First-principles data

DFT-LDA run on Sn2TiO4 (P-3m1) finished: unit-cell volume (14 atoms) = 225.8 Å³
r2SCAN+rVV10 run on Ag₅LiBr₂Cl₄ (Amm2) finished: unit-cell volume = 559.9 Å³, number of formula units Z = 2
PBE+D3(BJ) run on Ca₃As₂O₈ (R-3m) finished: unit-cell volume (hexagonal axes) = 497.6 Å³, number of atoms in the cell = 39, volume per atom = 12.76 Å³
HSE run on Ag₅H₄F (R-3m) finished: unit-cell volume (hexagonal axes) = 340.5 Å³, number of formula units Z = 3
r²SCAN run on Li3Al3SiCl16 (P-43n) finished: unit-cell volume = 1255 Å³, number of atoms in the cell = 46
r2SCAN+rVV10 run on Sc₂AsSbO₈ (Cmmm) finished: unit-cell volume = 267.9 Å³, number of formula units Z = 2, volume per atom = 11.16 Å³
SevenNet-0 (machine-learned potential) run on ZnGa₂Ni₃ (P-3m1) finished: unit-cell volume (6 atoms) = 73.76 Å³, volume per atom = 12.29 Å³
GGA-PBEsol run on scandium orthoniobate (I4₁/a) finished: unit-cell volume = 257.7 Å³, number of atoms in the cell = 24, volume per atom = 10.74 Å³
r²SCAN run on BaZn2F6 (C2/m) finished: unit-cell volume = 286.2 Å³, number of formula units Z = 2
r²SCAN run on potassium aluminium molybdate (R-3) finished: unit-cell volume (hexagonal axes) = 542.9 Å³, number of formula units Z = 3
MACE-MPA-0 (machine-learned potential) run on rocksalt cerium monoxide finished: unit-cell volume (Z = 4) = 123.9 Å³
BEEF-vdW run on TaAu₃S₃Te (R3m) finished: unit-cell volume (hexagonal axes) = 683.8 Å³, number of atoms in the cell = 24, volume per atom = 28.49 Å³
r²SCAN run on Mg₄Ba₃O₇ (Immm) finished: unit-cell volume = 467.5 Å³, number of formula units Z = 2
r2SCAN+rVV10 run on Rb4C12(CO3) (Pm) finished: unit-cell volume = 299.4 Å³, number of atoms in the cell = 20
PET-OMat-S (machine-learned potential) run on NbInSr₂S₆ (Pmm2) finished: unit-cell volume (10 atoms) = 264.9 Å³, volume per atom = 26.49 Å³
GGA-PBEsol run on Ba3As2S8 (P-3m1) finished: unit-cell volume = 334.2 Å³, number of atoms in the cell = 13